Simulation summary

Calculations on Y$_2$MnIr$_3$ (space group P6$_3$/mmc) with r²SCAN yield a states at the Fermi level of 0.65 per eV per atom.
Calculations on B2 LiAu with r²SCAN yield a states at the Fermi level of 0.22 per eV per atom.
Calculations on Y$_2$HfCo$_9$ (space group R$\bar{3}$m) with r²SCAN yield a states at the Fermi level of 1.13 per eV per atom.
Calculations on Ni$_2$Ge (space group P2$_1$/m) with r²SCAN yield a states at the Fermi level of 0.35 per eV per atom.
Calculations on Sr2Pd2Au (space group Immm) with r²SCAN yield a states at the Fermi level of 0.29 per eV per atom.
With r²SCAN, we obtain for La$_2$Mg$_3$Cu$_2$Al (space group Cm) a states at the Fermi level of 0.64 per eV per atom.
Calculations on Mg$_2$Ir$_2$Zn (space group Immm) with r²SCAN yield a states at the Fermi level of 0.44 per eV per atom.
With r²SCAN, we obtain for Ir$_2$Cu$_3$Zn$_3$ (space group Pmmm) a states at the Fermi level of 0.25 per eV per atom.
Calculations on Hf$_3$Ni$_2$Si$_4$ (space group C2/m) with r²SCAN yield a states at the Fermi level of 0.31 per eV per atom.
Calculations on Ti$_3$Ni$_2$Ir$_2$ (space group C2/m) with r²SCAN yield a states at the Fermi level of 0.68 per eV per atom.
With r²SCAN, we obtain for ordered LaMg$_{0.5}$Zn$_{1.5}$Pt$_2$ (space group P$\bar{4}$m2) a states at the Fermi level of 0.41 per eV per atom.
Calculations on Ni$_5$Rh$_6$Ga (space group Immm) with r²SCAN yield a states at the Fermi level of 1.02 per eV per atom.